DFT results

| Crystal | Symmetry | System | Theory | Result |
|---|---|---|---|---|
| Y3CuH4 | P4/mmm, tetragonal | - | MS2 | formation energy -0.6 eV/atom |
| C3H5ClCu2N4S | C2/c, monoclinic | - | r2SCAN+rVV10 | energy above hull 300 meV/atom; cohesive energy 4.21 eV/atom; density 2.56 g/cm³ |
| C6H13O3PSe | Cc | - | r2SCAN+rVV10 | mean Bader basin volume (C) 8.8 Å³; mean Bader basin volume (H) 6.7 Å³; mean Bader basin volume (P) 5.3 Å³; mean Bader basin volume (O) 16.2 Å³; mean Bader basin volume (Se) 33.8 Å³ |
| Cd4BeTe5 | R3m | +2% uniaxial strain along [0001] | HISS+SOC | calculated band gap 1.6 eV |